Simulation summary

compound; space group; method; result
blue vitriol (CuSO4·5H2O); -; r2SCAN+rVV10; "band gap pressure coefficient 15.5 meV/GPa; calculated volumetric deformation potential of the energy gap -0.56 eV; calculated hydrostatic deformation potential of the lowest direct gap (dE/d ln V) -0.24 eV; volume dependence of the magnetic moment, ∂ln m/∂ln V 0.02; bulk modulus −V(∂P/∂V) 36.1 GPa"
BaSrMg2Si2; P4mm; r2SCAN; K0 40 GPa